Calculated properties

| Formula | Space group | System | Method | Remark | Result |
|---|---|---|---|---|---|
| Mg2LaTaO6 | R-3 | ε = +3% along [11-20], all other strain components zero | r²SCAN | - | total energy per atom referenced to zero strain 9.388 meV/atom; uniaxial tensile stress (negative in compression) 7.972 GPa |
| Mg3HgTe4 | P-43m | +3% uniaxial strain parallel to [001] | r²SCAN+D3(BJ) | - | total energy per atom referenced to zero strain 2.164 meV/atom; uniaxial tensile stress (negative in compression) 0.740 GPa |
| rock-salt indium monotelluride | - | -2.4% equibiaxial strain in (111) | HSE06 | - | total energy per atom referenced to zero strain 5.995 meV/atom |
| Pd2Cu2Sn | C2/m | +2% equibiaxial strain in (001) | PET-OMat-S (machine-learned potential) | - | total energy per atom referenced to zero strain 4.687 meV/atom; average in-plane normal stress (+ tensile, − compressive) 2.460 GPa |
| Al6PAs2Sb3 | P3m1 | +1.5% biaxial strain in the (0001) plane, other dimensions held | PBEsol | - | total energy per atom referenced to zero strain 5.134 meV/atom; average in-plane normal stress (+ tensile, − compressive) 2.123 GPa |
| Rb2PdF3Cl | Amm2 | under +6.75% shear between [001] and [010] | r²SCAN | - | total energy per atom referenced to zero strain 4.276 meV/atom; σ_shear 0.907 GPa |
| orthorhombic silicon disulfide | - | ε = +2% along [001], all other strain components zero | MACE-MPA-0+D3(BJ) (machine-learned potential) | - | total energy per atom referenced to zero strain 3.740 meV/atom; uniaxial tensile stress (negative in compression) 2.462 GPa |
| SrMgAg2In2 | P-3m1 | -0.5% equibiaxial strain in (0001) | HSE06 | doubtful | total energy per atom referenced to zero strain 0.520 meV/atom |
| In5GaP6 | P3m1 | -2% equibiaxial strain in (0001) | PET-OMat-S (machine-learned potential) | - | total energy per atom referenced to zero strain 8.781 meV/atom; average in-plane normal stress (+ tensile, − compressive) -2.821 GPa |
| Ti2NbCo6Ni3 | R3m | +1% biaxial strain in the (11-20) plane, other dimensions held | PET-OMat-S (machine-learned potential) | - | total energy per atom referenced to zero strain 3.237 meV/atom; average in-plane normal stress (+ tensile, − compressive) 4.290 GPa |
| InGaP2 | P3m1 | ε = -2.25% along [1-100], all other strain components zero | PET-OMAD-S (machine-learned potential) | - | total energy per atom referenced to zero strain 4.312 meV/atom; uniaxial tensile stress (negative in compression) -2.736 GPa |
| K2SeS | P6_3mc | +4.5% equibiaxial strain in (0001) | r²SCAN | - | total energy per atom referenced to zero strain 17.76 meV/atom; average in-plane normal stress (+ tensile, − compressive) 1.839 GPa |
| SiO2 | P6222 | +2.4% uniaxial strain along [0001], other dimensions held | PBEsol | - | total energy per atom referenced to zero strain 4.868 meV/atom; uniaxial tensile stress (negative in compression) 4.603 GPa |
| CuHg2InTe4 | Cm | +3.6% equibiaxial strain in (010) | PBEsol | - | total energy per atom referenced to zero strain 18.84 meV/atom; average in-plane normal stress (+ tensile, − compressive) 2.594 GPa |
| wurtzite-derived Zn3MoN4 | - | -3% biaxial (001) strain at constant perpendicular cell length | PBEsol | doubtful: two programs disagree under PBEsol | total energy per atom referenced to zero strain 26.24 meV/atom |
| CsOsF6 | R-3 | +3% uniaxial strain along [1-100] | PET-OMat-S (machine-learned potential) | - | total energy per atom referenced to zero strain 1.708 meV/atom; uniaxial tensile stress (negative in compression) 0.524 GPa |
| ScCa2BiO6 | R3 | under +2.25% shear between [0001] and [11-20] | PBEsol | - | total energy per atom referenced to zero strain 1.442 meV/atom; σ_shear 1.562 GPa |
| SnGe3Si6 | I-4m2 | -1% uniaxial strain parallel to [110] | r²SCAN | - | total energy per atom referenced to zero strain 0.779 meV/atom; uniaxial tensile stress (negative in compression) -1.120 GPa |
| Ba2CdB2O6 | C2/m | +2% uniaxial strain parallel to [010] | PET-OMat-S (machine-learned potential) | - | total energy per atom referenced to zero strain 2.572 meV/atom; uniaxial tensile stress (negative in compression) 2.836 GPa |
| Ta4Cr3 | P6/mmm | +1.2% uniaxial strain parallel to [0001] | PET-OMat-S (machine-learned potential) | - | total energy per atom referenced to zero strain 2.094 meV/atom; uniaxial tensile stress (negative in compression) 3.515 GPa |
| Pd5Ni4 | Immm | +1% uniaxial strain parallel to [100] | SevenNet-0 (machine-learned potential) | - | total energy per atom referenced to zero strain 0.291 meV/atom; uniaxial tensile stress (negative in compression) 0.650 GPa |
| Ca3SiO | Imma | +1% uniaxial strain parallel to [100] | r²SCAN | - | total energy per atom referenced to zero strain 0.738 meV/atom; uniaxial tensile stress (negative in compression) 1.246 GPa |
| Cd3Hg3Se5Te | P3m1 | -1% equibiaxial strain in (10-10) | N12 | - | total energy per atom referenced to zero strain 1.318 meV/atom; average in-plane normal stress (+ tensile, − compressive) -0.639 GPa |
| BaSiP2O8 | C2/m | -1% uniaxial strain parallel to [010] | PET-OMAD-S+D3(BJ) (machine-learned potential) | - | total energy per atom referenced to zero strain 0.960 meV/atom; uniaxial tensile stress (negative in compression) -2.503 GPa |